{"compound": "Ni3Rh", "space_group": "Pm-3m", "method": "PBEsol+DMFT", "Sommerfeld parameter γ [mJ/(mol K²)]": 30.624}